monoclinic TaW5 (C2/m) by DFT (r2SCAN) -> unit cell volume (Z = 2) 194.3 Å³